Calculated properties

Compound & Space group & Functional & Result \\
\hline
paraelectric LN & - & MACE-MPA-0 (machine-learned potential) & cell volume (hexagonal axes) 334.9 Å³; number of atoms in the cell 30; volume per atom 11.16 Å³ \\
HfZrIr6B & F-43m & SevenNet-0 (machine-learned potential) & cell volume 535.9 Å³; number of atoms in the cell 36 \\